According to r²SCAN, HoPdGa2 (Cmcm) (remark: 4f moments left out) has a net magnetic moment of 0.00 μB per atom.
At the r²SCAN+rVV10 with HSE06 band edges level, a film of Fd-3m germanium (110) on P-43m copper tantalum telluride (100) shows a valence offset (film less substrate) of 0.693 eV and a conduction offset (film less substrate) of -0.269 eV.
According to r²SCAN, ScMgAgGa (F-43m) has an interband ε2 (0.5 eV) of 15, an interband ε2 (0.75 eV) of 17, an interband ε2 (1 eV) of 33, an interband ε2 (1.25 eV) of 34, an interband ε2 (1.5 eV) of 20 and an interband ε2 (2 eV) of 13.
At the r²SCAN level, Sr3RuO6 (P2_1/c) shows a plasma frequency of 0.43 eV, a rms Fermi velocity of 0.60 ×10⁵ m/s, a resistivity times mean free path of 175 ×10⁻¹⁶ Ω m², a lowest plasma frequency of 0.37 eV, a highest plasma frequency of 0.48 eV and a resistivity times mean free path along best axis of 149 ×10⁻¹⁶ Ω m².
According to PBEsol+DMFT, VSn4S6Se4 (P3m1) has a largest lasting moment of a d shell in the paramagnet of 1.218 μB, a largest instantaneous moment of a d shell of 2.037 μB and a mass enhancement of the quasiparticles of 2.139.
According to PBEsol, with the gap widened to HSE06's, Zn4OSe3 (P-43m) has an electronic permittivity with the gap widened to HSE06's of 6.5 and a static permittivity with the gap widened to HSE06's of 11.2.
At the r²SCAN level, RbCoVSe3 (P2_1/m) shows a volume of 24.6 Å³ per atom.
At the r²SCAN+U level, CsCr(AsO4)2 (C2/m) shows a mean electron effective mass of 2.10 electron masses.
According to r²SCAN + SOC, electrons in Sb2TeSe2 (R3m) (remark: The undoped crystal's own electrons and holes change the coefficient by 10 μV/K or more up to 10¹⁹ per cm³ at 600 K and up to 10¹⁹ at 900 K, and the second set's often at heavier doping and lower temperature too. Those values, of which some even have their sign reversed, hang on the gap, and on giving electrons and holes the same relaxation time. r2SCAN usually makes a gap too narrow. HSE06 gives these bands a gap of 0.32 eV) has a highest power factor over relaxation time (with a coefficient of at least 100 microvolt per K, 300 K) of 2.1 ×10¹⁰ W/(m K² s) and a highest power factor over relaxation time (with a coefficient of at least 100 microvolt per K, 600 K) of 11 ×10¹⁰ W/(m K² s).
At the r²SCAN+rVV10 with HSE06 band edges level, substitutional vanadium on the Hf site in HfSnS3 (Pnma) shows a transition level above valence band (0/-1) of 0.51 eV, a transition level below conduction band (0/-1) of 1.16 eV, a transition level above valence band (-1/-2) of 1.23 eV and a transition level below conduction band (-1/-2) of 0.44 eV.
According to r²SCAN, HfZrCo (Fddd) has a net magnetic moment of 0.00 μB per atom.
According to r²SCAN+rVV10, amorphous HfZrAlON (13.6 at.% Hf, 12.1 at.% Zr, 11 at.% Al, 53.8 at.% O and 9.5 at.% N) (remark: a learned potential made the glass) has a density of 6.651 g/cm³, a Young's modulus of 149.548 GPa, a mean coordination of the cations of 5.734, a mean bond length of 2.055 Å and a formation energy of -3.237 eV/atom.